Simulation summary

Q: What does PBEsol give for trigonal CoPdNi (space group No. 156)?
A: The elastic stiffness c13 is 138.9 GPa, the elastic stiffness c33 is 367.9 GPa, the elastic stiffness c44 is 61.13 GPa, the largest on-site spin moment is 1.852 μB and the VRH Poisson's ratio is 0.332.

Task: estimate the LDA result for rhombohedral Sc2BiS (space group No. 166).
Answer: elastic stiffness c13 77.15 GPa, elastic stiffness c33 142.6 GPa, elastic stiffness c44 69.56 GPa, VRH Poisson's ratio 0.289, longitudinal acoustic velocity (polycrystalline average) 4.758 km s⁻¹ and polycrystalline shear wave velocity 2.592 km s⁻¹

Q: What does r²SCAN give for rhombohedral CdAlSbS (space group No. 160)?
A: The elastic stiffness c13 is 33.26 GPa, the elastic stiffness c33 is 106.2 GPa, the elastic stiffness c44 is 20.98 GPa, the VRH Poisson's ratio is 0.304, the longitudinal acoustic velocity (polycrystalline average) is 4.477 km s⁻¹ and the polycrystalline shear wave velocity is 2.375 km s⁻¹.

Task: estimate the PBEsol result for rhombohedral Sn2InN (space group No. 166).
Answer: elastic stiffness c13 28.38 GPa, elastic stiffness c33 92.12 GPa, elastic stiffness c44 6.99 GPa and VRH Poisson's ratio 0.361

Q: What does PBEsol give for tetragonal NaBaAgSnS4 (space group No. 82)?
A: The elastic stiffness c13 is 26.29 GPa, the elastic stiffness c33 is 47.20 GPa, the elastic stiffness c44 is 13.84 GPa, the VRH Poisson's ratio is 0.337, the longitudinal acoustic velocity (polycrystalline average) is 3.741 km s⁻¹ and the polycrystalline shear wave velocity is 1.857 km s⁻¹.

Q: What does PBEsol give for LiIn2SbTe2 (space group I-4m2)?
A: The elastic stiffness c13 is 23.57 GPa, the elastic stiffness c33 is 35.91 GPa, the elastic stiffness c44 is 14.66 GPa, the VRH Poisson's ratio is 0.312, the longitudinal acoustic velocity (polycrystalline average) is 3.060 km s⁻¹ and the polycrystalline shear wave velocity is 1.599 km s⁻¹.

Task: estimate the LDA result for rhombohedral Cu2TeI6 (space group No. 148).
Answer: elastic stiffness c13 9.82 GPa, elastic stiffness c33 22.06 GPa, elastic stiffness c44 5.50 GPa and VRH Poisson's ratio 0.304

Q: What does r²SCAN give for tetragonal PtPd2Al (space group No. 123)?
A: The elastic stiffness c13 is 175.4 GPa, the elastic stiffness c33 is 265.8 GPa, the elastic stiffness c44 is 100.1 GPa, the VRH Poisson's ratio is 0.346, the longitudinal acoustic velocity (polycrystalline average) is 4.905 km s⁻¹ and the polycrystalline shear wave velocity is 2.378 km s⁻¹.

Q: What does rVV10 give for rhombohedral YCoH6 (space group No. 166)?
A: The elastic stiffness c13 is 42.25 GPa, the elastic stiffness c33 is 137.8 GPa, the elastic stiffness c44 is 39.94 GPa, the VRH Poisson's ratio is 0.245, the longitudinal acoustic velocity (polycrystalline average) is 5.960 km s⁻¹ and the polycrystalline shear wave velocity is 3.465 km s⁻¹.

Q: What does PBEsol give for LuNiF6 (space group R-3)?
A: The elastic stiffness c13 is 14.33 GPa, the elastic stiffness c33 is 70.05 GPa, the elastic stiffness c44 is 20.64 GPa, the largest on-site spin moment is 0.823 μB, the VRH Poisson's ratio is 0.118 and the longitudinal acoustic velocity (polycrystalline average) is 2.587 km s⁻¹.

Q: What does LDA give for TiNi2Zn (space group P4/mmm)?
A: The elastic stiffness c13 is 176.5 GPa, the elastic stiffness c33 is 254.0 GPa, the elastic stiffness c44 is 87.63 GPa, the VRH Poisson's ratio is 0.374, the longitudinal acoustic velocity (polycrystalline average) is 5.833 km s⁻¹ and the polycrystalline shear wave velocity is 2.614 km s⁻¹.

Q: What does PBEsol give for tetragonal MnCo2Pd9 (space group No. 123) (using the MnCo2Ni9 cell parameters)?
A: The elastic stiffness c13 is 583.5 GPa, the elastic stiffness c33 is 795.4 GPa, the elastic stiffness c44 is 304.1 GPa, the largest on-site spin moment is 3.100 μB, the VRH Poisson's ratio is 0.361 and the longitudinal acoustic velocity (polycrystalline average) is 7.952 km s⁻¹.

Task: estimate the PBEsol result for trigonal CoPt2Ni3 (space group No. 156).
Answer: elastic stiffness c13 143.0 GPa, elastic stiffness c33 414.6 GPa, elastic stiffness c44 91.68 GPa, largest on-site spin moment 1.853 μB, VRH Poisson's ratio 0.303 and longitudinal acoustic velocity (polycrystalline average) 5.273 km s⁻¹

Q: What does PBEsol give for rhombohedral BaAu2Ni (space group No. 166)?
A: The elastic stiffness c13 is 31.28 GPa, the elastic stiffness c33 is 100.1 GPa, the elastic stiffness c44 is 15.02 GPa, the polarization-averaged intraband plasma energy is 4.496 eV, the ab-plane unscreened plasma frequency is 5.258 eV and the c-axis Drude plasma frequency is 2.316 eV.

Q: What does PBEsol give for tetragonal ScPd2Cu (space group No. 123)?
A: The elastic stiffness c13 is 123.8 GPa, the elastic stiffness c33 is 224.4 GPa, the elastic stiffness c44 is 67.31 GPa, the VRH Poisson's ratio is 0.321, the longitudinal acoustic velocity (polycrystalline average) is 5.163 km s⁻¹ and the polycrystalline shear wave velocity is 2.650 km s⁻¹.

Task: estimate the PBEsol result for tetragonal ZrMnPd6 (space group No. 123) (using the TaMnPd6 cell parameters).
Answer: elastic stiffness c13 181.8 GPa, elastic stiffness c33 272.1 GPa, elastic stiffness c44 119.8 GPa, largest on-site spin moment 3.904 μB, VRH Poisson's ratio 0.333 and longitudinal acoustic velocity (polycrystalline average) 5.325 km s⁻¹

Task: estimate the PBEsol result for trigonal Al3PAs2 (space group No. 156).
Answer: elastic stiffness c13 40.71 GPa, elastic stiffness c33 149.3 GPa, elastic stiffness c44 36.68 GPa, VRH Poisson's ratio 0.271, theoretical Vickers hardness (H_v, empirical model) 6.290 GPa and longitudinal acoustic velocity (polycrystalline average) 6.348 km s⁻¹

Task: estimate the PBEsol result for tetragonal RuPt4Ni3 (space group No. 139).
Answer: elastic stiffness c13 203.0 GPa, elastic stiffness c33 349.7 GPa, elastic stiffness c44 140.6 GPa, largest on-site spin moment 0.556 μB, VRH Poisson's ratio 0.310 and longitudinal acoustic velocity (polycrystalline average) 4.998 km s⁻¹

Task: estimate the PBEsol result for tetragonal NbIn3 (space group No. 139).
Answer: elastic stiffness c13 52.76 GPa, elastic stiffness c33 193.6 GPa, elastic stiffness c44 56.36 GPa, VRH Poisson's ratio 0.255, longitudinal acoustic velocity (polycrystalline average) 4.575 km s⁻¹ and polycrystalline shear wave velocity 2.625 km s⁻¹

Task: estimate the PBEsol result for AgMg2AlS4 (space group I-42m).
Answer: elastic stiffness c13 56.55 GPa, elastic stiffness c33 76.38 GPa, elastic stiffness c44 26.81 GPa, VRH Poisson's ratio 0.363, longitudinal acoustic velocity (polycrystalline average) 5.498 km s⁻¹ and polycrystalline shear wave velocity 2.550 km s⁻¹

Q: What does HSE06 give for trigonal MgZrN2 (space group No. 156)?
A: The elastic stiffness c13 is 74.78 GPa, the elastic stiffness c33 is 361.4 GPa, the elastic stiffness c44 is 36.07 GPa, the VRH Poisson's ratio is 0.318, the longitudinal acoustic velocity (polycrystalline average) is 7.702 km s⁻¹ and the polycrystalline shear wave velocity is 3.982 km s⁻¹.